DFT results

Cs3Y(PO4)2 (P2_1), Mg substitutional on Y, 2a (0.34, 0.79, 0.34), allowed μi giving the lowest defect ΔHf
functional: r²SCAN with HSE06 band edges
remark: further charges may be stable
formation energy with Fermi level at valence band top (charge 0): 1.12 eV
formation energy with Fermi level at valence band top (charge -1): 2.99 eV

Ni2Ga (P-3m1)
functional: r2SCAN
reflectance (450 nm): 46 %
reflectance (550 nm): 55 %
reflectance (633 nm): 60 %
reflectance (650 nm): 61 %

SrMgMn(PO4)2 (P-1)
functional: r²SCAN+U
bulk modulus: 81 GPa

La2MnIr3Si4 (P-4m2)
functional: r2SCAN
states at Fermi level with spin-orbit coupling: 0.54 per eV per atom
cohesive energy with spin-orbit coupling: 5.83 eV/atom

CrTl (Fd-3m)
functional: PBEsol
density of states within about 0.2 eV of the Fermi level: 0.584 states/eV per atom
mean Fermi velocity: 6.222 10⁵ m/s
largest spin moment on one atom: 3.839 μB

Hf2SnNbO8 (Cmm2)
functional: PET-OMat-S (machine-learned potential)
shear modulus (Hill average): 89.08 GPa
Young's modulus (Hill average): 230.3 GPa
Poisson's ratio (Hill average): 0.292
longitudinal speed of sound in a polycrystal: 6.320 km/s
transverse speed of sound in a polycrystal: 3.423 km/s
elastic Debye temperature: 487.7 K

MgZrO3 (R-3)
functional: r2SCAN
elastic constant (C15): -12.7 GPa

Ta6NbCo6 (R-3m)
functional: r2SCAN
mean Bader charge (Ta): 0.69 e
mean Bader charge (Nb): 0.53 e
mean Bader charge (Co): -0.77 e